Computed values

compound; space group; system; method; result
Na₄P₂S₆; No. 12; -; DFT-r2SCAN; "number of electrons in occupied 3p states per P atom 2.9; number of electrons in occupied 3p states per S atom 4.8; centre of gravity of the occupied S 3p states with respect to the top of the valence band -1.94 eV"
OF₂; No. 62; -; r²SCAN+rVV10; "V_zz(O) -47.1 ×10²¹ V/m²; asymmetry parameter of the electric field gradient at O 0.29; O NQCC (absolute value) 29.2 MHz; position of the highest-frequency peak in the oxygen NQR spectrum 8.61 MHz"
calcium niobium oxide (Ca₄Nb₂O₉); No. 14; -; DFT-r2SCAN; "electron effective mass for density of states calculations 2.1 m_e; effective density of states in the conduction band at 300 K 7.9e+19 per cm³; spacing of the two lowest CBs 0.00 eV; m_h 21 m_e; m*_DOS,h 16 m_e; valence band effective density of states N_v at 300 K 1.6e+21 per cm³"
VP4; C2/c; -2.4% biaxial strain in the (100) plane; DFT-r2SCAN; "largest P–ligand distance in the first coordination shell 2.392 Å; out-of-plane strain ε_⊥ for the (100) orientation 1.165 %"